DFT results

rucklidgeite (Bi2PbTe4) (R-3m, #166) by r2SCAN + spin-orbit coupling → spin-splitting energy ΔE (VB) 0.00 meV, VB spin-splitting coefficient α 0.00 eV Å, spin splitting of the conduction band 0.00 meV, conduction-band spin-splitting coefficient α 0.00 eV Å
titanite-type CaSi2O5 (C2/c, #15) by GGA-PBEsol → stiffness matrix element C33 356 GPa, stiffness matrix element C44 28.6 GPa, stiffness matrix element C66 91.3 GPa
CdBaS2 (Pnma, #62), (001) slab, terminated by S over Cd by r2SCAN+rVV10 → vertical relaxation of surface sulfur (negative towards the centre of the slab) -0.10 Å
W3MoCr4 (P4/mmm) by r2SCAN meta-GGA → R at λ = 450 nm 60 %, R at λ = 550 nm 59 %, R at λ = 633 nm 57 %, R at λ = 650 nm 57 %
NiCu2O3 (Pmmn, #59) by r2SCAN+U+rVV10 → theoretical direct band gap 1.90 eV
AlNi (P213, #198) by r2SCAN meta-GGA → unsigned quadrupole coupling constant (QCC) of Al 6.84 MHz, highest nuclear quadrupole resonance frequency of aluminum 2.05 MHz
MnYLa2S5 (Cmc21, #36) by r2SCAN meta-GGA → ρ_calc 4.74 g/cm³
TaCeO4Br (C2/m, #12) by r2SCAN meta-GGA → convex hull distance ΔE_hull 89 meV per atom, atomization energy per atom 6.49 eV/atom, ρ_calc 6.01 g/cm³, formation energy E_f calculated with spin–orbit coupling (SOC) -2.976 eV/atom
Mg2BaRb3Cl9 (P-3m1, #164) by r2SCAN + spin-orbit coupling → spin-splitting energy ΔE (VB) 0.00 meV, VB spin-splitting coefficient α 0.00 eV Å, spin splitting of the conduction band 0.00 meV, conduction-band spin-splitting coefficient α 0.00 eV Å
Mg5CaP4 (P-3m1, #164) by r2SCAN meta-GGA → single-axis rms displacement u_rms (Ca, 298 K) 0.093 Å, single-axis rms displacement u_rms (Mg, 298 K) 0.104 Å, single-axis rms displacement u_rms (P, 298 K) 0.087 Å
RuCsF5 (C2/c, #15) by r2SCAN meta-GGA → convex hull distance ΔE_hull 40 meV per atom, atomization energy per atom 3.99 eV/atom, ρ_calc 4.30 g/cm³
OsAcSi2 (P21/m, #11) by r2SCAN meta-GGA → zz component of the Ac electric-field-gradient tensor in its principal axis system -4.03 ×10²¹ V/m², EFG asymmetry (Ac) 0.78
ZnCrTiP3O12 (R3c, #161) by r2SCAN+U → ΔH_f -2.6 eV/atom
MnV2Si6 (C222, #21) by r2SCAN meta-GGA → theoretical energy band gap 0.0 eV
C12H13N3O3 (P-1) by r2SCAN+rVV10 → energy offset between the first and second valence bands 0.16 eV
WScN3 (R3c, #161) by r2SCAN meta-GGA → ρ_calc 7.78 g/cm³, atomization energy per atom 6.38 eV/atom
Au2TiMg (P63/mmc, #194) by PET-MAD-S 1.6 (machine-learned potential) → V/N 18 Å3/atom
Rb2PdI2Cl4 (I4/mmm) by r2SCAN+rVV10 → density-of-states mass of conduction electrons 0.53 m_e, N_c at 300 K 9.8e+18 cm⁻³, splitting between the lowest and second-lowest conduction bands 0.79 eV, hole effective mass m_h* 1.2 m_e, DOS effective mass m*_DOS (holes) 4.4 m_e, N_V (300 K) 2.3e+20 cm⁻³
MnN2F2 (C2/m, #12) by r2SCAN+rVV10 → shortest N–N distance 1.09 Å, distance between the nearest manganese and fluorine atoms 2.13 Å
Ag5MgSbO6 (P-31c) by r2SCAN meta-GGA → average electron effective mass 0.38 m_e
Al3Mn (P42/mnm, #136) by r2SCAN + spin-orbit coupling → MAE density 0.23 MJ/m³, anisotropy energy E_ani 0.092 meV per magnetic atom
Ni5Th (P6/mmm, #191) by r2SCAN meta-GGA → G-modulus 71 GPa, elastic modulus 187 GPa
AuLaBaSe2S (Cmcm, #63) by r2SCAN+rVV10 → bulk modulus B 53 GPa
GaBe2CuS4 (I-42m, #121), mobile holes (h⁺) by HSE06 + spin-orbit coupling → absolute Seebeck coefficient S(T = 300 K) at doping level N = 1e+18 cm⁻³ 567 μV K⁻¹, absolute Seebeck coefficient S(T = 300 K) at doping level N = 1e+19 cm⁻³ 370 μV K⁻¹, absolute Seebeck coefficient S(T = 300 K) at doping level N = 1e+20 cm⁻³ 184 μV K⁻¹, absolute Seebeck coefficient S(T = 300 K) at doping level N = 1e+21 cm⁻³ 68 μV K⁻¹